Calculated properties

We ran r2SCAN with HSE06 band edges on ScIn3 on Ga2AsSb(110) (remark: this method failed its lab check) and found that its electron barrier height is 0.06 eV and its hole barrier height is 0.35 eV.

When the (111) TiNbB surface (Cmcm) is calculated with DFT-r2SCAN, the surface energy σ is 2.52 J/m^2.